First-principles data

cubic Laves phase TaCo2 by r2SCAN meta-GGA → lowest Γ-point phonon frequency excluding acoustic modes (imaginary reported as negative) 124.4 cm⁻¹
RuB2 (space group Pmmn, orthorhombic) by HSE06 hybrid DFT → lowest Γ-point phonon frequency excluding acoustic modes (imaginary reported as negative) 151.0 cm⁻¹